First-principles data

Rb2Mg4P3 [P-3m1] by r²SCAN => formation energy -0.68 eV/atom
Zr2Bi [Pmmn] by GGA-PBE => formation energy -0.34 eV/atom
Be5Al3B4H [R3m], no spin by r²SCAN => formation energy 0.04 eV/atom
Mn2O3 [C2/c] by r²SCAN => formation energy -2.05 eV/atom; vs observed: Mn2O3 (cubic, Ia-3): formation enthalpy -971.1 kJ/mol (293 K)
TiZr2NbN4 [P-6m2] by DFT-LDA => formation energy -1.95 eV/atom
Cs2BaMgCl6 [Fm-3m] by r2SCAN+rVV10 => formation energy -2.50 eV/atom
RbBaSb [P63/mmc] by r2SCAN+rVV10 => formation energy -1.02 eV/atom
Mg4HgO5 [P3m1] by r²SCAN => formation energy -2.44 eV/atom